NaLiCuOF2 [P1]; DFT (r2SCAN); conventional cell volume (72 atoms): 778.3 Å³
Sc2ZnIn [Fm-3m]; DFT (r2SCAN); volume of the conventional unit cell: 327.6 Å³; number of formula units Z: 4
Na4Mg4SbP3 [Cm]; DFT-PBEsol; volume of the unit cell: 628.0 Å³; number of atoms in the cell: 24; volume per atom: 26.17 Å³
RuInF6 [R-3m]; SevenNet-l3i5 (machine-learned potential) (remark: not the ground state); volume of the conventional unit cell (hexagonal axes, Z = 3): 391.8 Å³; volume per atom: 16.33 Å³
Zr2NiAs4 [P-4m2]; DFT-PBEsol; cell volume (7 atoms): 122.4 Å³; volume per atom: 17.48 Å³
SrLa2S2H4 [I4/mmm]; r2SCAN+D3(BJ)-ATM; unit cell volume: 313.3 Å³; number of atoms in the cell: 18
SrCoO6Cl [P312]; DFT (r2SCAN); unit cell volume (9 atoms): 104.8 Å³
Mg3V2Al18 [Fd-3m]; DFT (r2SCAN); volume of the unit cell: 3034 Å³; number of atoms in the cell: 184